Computed values

| Compound | Symmetry | Method | Result |
|---|---|---|---|
| ZnIr5Hf4 | P4/mmm | r2SCAN meta-GGA | unscreened Drude ħω_p 5.16 eV; minimum unscreened ħω_p over polarizations 1.41 eV; lowest volume plasmon energy Ep 16.14 eV; fraction of incident sunlight absorbed by an opaque specimen 43 %; daylight transmission at 10 nm thickness 31 %; width of the photon-energy range with hyperbolic dispersion 0.31 eV |
| SnLaSb | Cmcm | r2SCAN+rVV10 | unscreened Drude ħω_p 3.97 eV; minimum unscreened ħω_p over polarizations 2.92 eV; lowest volume plasmon energy Ep 13.96 eV; localised surface plasmon Q factor (−ε1/ε2) for 633 nm light 0.22; fraction of incident sunlight absorbed by an opaque specimen 38 %; daylight transmission at 10 nm thickness 25 % |
| AgRuBa2N | P4/mmm | r2SCAN+rVV10 | unscreened Drude ħω_p 4.06 eV; minimum unscreened ħω_p over polarizations 2.50 eV; lowest volume plasmon energy Ep 7.58 eV; interband absorption edge 0.54 eV; localised surface plasmon Q factor (−ε1/ε2) for 633 nm light 0.33; fraction of incident sunlight absorbed by an opaque specimen 48 % |
| Rh3TaLa2Ge4 | P-4m2 | r2SCAN meta-GGA | unscreened Drude ħω_p 3.35 eV; minimum unscreened ħω_p over polarizations 1.97 eV; lowest volume plasmon energy Ep 15.70 eV; localised surface plasmon Q factor (−ε1/ε2) for 633 nm light 0.03; fraction of incident sunlight absorbed by an opaque specimen 45 %; daylight transmission at 10 nm thickness 30 % |
| GaCuRhSc | F-43m | r2SCAN meta-GGA | unscreened Drude ħω_p 5.55 eV; lowest volume plasmon energy Ep 14.18 eV; localised surface plasmon Q factor (−ε1/ε2) for 633 nm light 0.21; fraction of incident sunlight absorbed by an opaque specimen 42 %; daylight transmission at 10 nm thickness 40 %; mean imaginary part of the interband dielectric function from 800 to 2500 nm 27 |
| Ga2Pd2HfMg | P-3m1 | r2SCAN meta-GGA | unscreened Drude ħω_p 5.71 eV; minimum unscreened ħω_p over polarizations 5.50 eV; lowest volume plasmon energy Ep 13.65 eV; localised surface plasmon Q factor (−ε1/ε2) for 633 nm light 0.19; fraction of incident sunlight absorbed by an opaque specimen 40 %; daylight transmission at 10 nm thickness 34 % |
| VFeRuZn | F-43m | r2SCAN meta-GGA | unscreened Drude ħω_p 2.30 eV; lowest volume plasmon energy Ep 7.66 eV; fraction of incident sunlight absorbed by an opaque specimen 37 %; daylight transmission at 10 nm thickness 12 %; mean imaginary part of the interband dielectric function from 800 to 2500 nm 53 |
| Zn2CuSc | F-43m | r2SCAN meta-GGA | unscreened Drude ħω_p 5.19 eV; lowest volume plasmon energy Ep 13.69 eV; localised surface plasmon Q factor (−ε1/ε2) for 633 nm light 0.47; fraction of incident sunlight absorbed by an opaque specimen 44 %; daylight transmission at 10 nm thickness 41 %; mean imaginary part of the interband dielectric function from 800 to 2500 nm 23 |
| Sn2Cs2Sb2Te | C2/m | r2SCAN+rVV10 | unscreened Drude ħω_p 2.16 eV; minimum unscreened ħω_p over polarizations 0.73 eV; lowest volume plasmon energy Ep 2.01 eV; optical transparency window width ΔE above the plasmon 0.00 eV; fraction of incident sunlight absorbed by an opaque specimen 66 %; daylight transmission at 10 nm thickness 55 % |
| Ca3IrSi3 | Cmcm | r2SCAN meta-GGA | unscreened Drude ħω_p 2.93 eV; minimum unscreened ħω_p over polarizations 1.54 eV; lowest volume plasmon energy Ep 15.03 eV; fraction of incident sunlight absorbed by an opaque specimen 54 %; daylight transmission at 10 nm thickness 31 %; width of the photon-energy range with hyperbolic dispersion 0.03 eV |
| ZnAu2Sc3 | P-3m1 | r2SCAN meta-GGA | unscreened Drude ħω_p 3.63 eV; minimum unscreened ħω_p over polarizations 3.05 eV; lowest volume plasmon energy Ep 12.38 eV; localised surface plasmon Q factor (−ε1/ε2) for 633 nm light 0.06; fraction of incident sunlight absorbed by an opaque specimen 45 %; daylight transmission at 10 nm thickness 45 % |
| AgIrMg2 | P4/mmm | r2SCAN meta-GGA | unscreened Drude ħω_p 6.03 eV; minimum unscreened ħω_p over polarizations 5.68 eV; lowest volume plasmon energy Ep 14.00 eV; localised surface plasmon Q factor (−ε1/ε2) for 633 nm light 0.56; fraction of incident sunlight absorbed by an opaque specimen 33 %; daylight transmission at 10 nm thickness 31 % |
| RuCoY2Si2 | P-4m2 | r2SCAN meta-GGA | unscreened Drude ħω_p 3.24 eV; minimum unscreened ħω_p over polarizations 3.13 eV; lowest volume plasmon energy Ep 16.97 eV; fraction of incident sunlight absorbed by an opaque specimen 47 %; daylight transmission at 10 nm thickness 30 %; width of the photon-energy range with hyperbolic dispersion 0.00 eV |
| ZrGd3O | Pm-3m | r2SCAN meta-GGA | unscreened Drude ħω_p 2.15 eV; lowest volume plasmon energy Ep 12.66 eV; localised surface plasmon Q factor (−ε1/ε2) for 633 nm light 0.16; fraction of incident sunlight absorbed by an opaque specimen 42 %; daylight transmission at 10 nm thickness 28 %; mean imaginary part of the interband dielectric function from 800 to 2500 nm 37 |
| La6Si2AsTe3 | C2/m | r2SCAN+rVV10 | unscreened Drude ħω_p 2.65 eV; minimum unscreened ħω_p over polarizations 2.48 eV; lowest volume plasmon energy Ep 13.84 eV; interband absorption edge 0.63 eV; fraction of incident sunlight absorbed by an opaque specimen 66 %; daylight transmission at 10 nm thickness 48 % |
| Fe3TiC | Pm-3m | r2SCAN meta-GGA | unscreened Drude ħω_p 2.97 eV; lowest volume plasmon energy Ep 12.42 eV; fraction of incident sunlight absorbed by an opaque specimen 47 %; daylight transmission at 10 nm thickness 18 %; mean imaginary part of the interband dielectric function from 800 to 2500 nm 23 |